Calculated properties

Task: estimate the r²SCAN with HSE06 band edges result for a Gd atom occupying a Bi lattice site in Bi$_{2}$TeO$_{6}$ (P2$_{1}$/c).
Answer: zero phonon line (electron capture at charge +1) 3.91 eV, relaxation energy (electron capture at charge +1) 1.11 eV, mean phonon energy (electron capture at charge +1) 48 meV, lower bound on the Huang Rhys factor (electron capture at charge +1) 23.0, classical barrier to nonradiative capture (electron capture at charge +1) 1.76 eV and emission peak if radiative (electron capture at charge +1) 2.80 eV